Simulation summary

Q: What does DFT (PBE) give for Al2CS (R3m)?
A: The cell volume (hexagonal axes) is 189.2 Å³ and the number of atoms in the cell is 12.

Q: What does DFT (r2SCAN) give for CaPt2Zn4 (P4_2/mnm)?
A: The conventional cell volume (Z = 2) is 237.0 Å³.

Task: estimate the SG4 result for beta-TeO3.
Answer: conventional cell volume (hexagonal axes, 24 atoms) 280.6 Å³ and volume per atom 11.69 Å³

Task: estimate the DFT-LDA result for NbWAl (Imma).
Answer: unit cell volume (Z = 4) 192.4 Å³

Task: estimate the DFT-LDA result for Ta2O5 (Pmmn).
Answer: cell volume 189.5 Å³ and number of formula units Z 2

Q: What does r2SCAN+rVV10 give for GdMgZn2N16H32Cl8 (P2/m)?
A: The cell volume V (Z = 1) is 587.4 Å³.

Q: What does DFT (r2SCAN) give for Mg5SnS4Te2 (P3m1)?
A: The unit cell volume (Z = 1) is 332.9 Å³.

Q: What does DFT (r2SCAN) give for Co4AlInGaGe (Pmm2)?
A: The volume of the conventional unit cell is 100.2 Å³ and the number of formula units Z is 1.

Task: estimate the DFT (r2SCAN) result for AgIn2AsTe2 (I-4m2).
Answer: unit cell volume 385.2 Å³, number of formula units Z 2 and volume per atom 32.10 Å³

Task: estimate the DFT (PBEsol) result for HfSiC2 (P3m1).
Answer: volume of the conventional unit cell (Z = 3) 153.0 Å³

Task: estimate the DFT (r2SCAN) result for Li3Mg2BiO6 (C2/m).
Answer: volume of the conventional unit cell (Z = 2) 238.5 Å³ and volume per atom 9.937 Å³

Task: estimate the PET-OMat-S (machine-learned potential) result for Hf3Ni2Zn9 (Immm).
Answer: conventional cell volume (28 atoms) 430.7 Å³ and volume per atom 15.38 Å³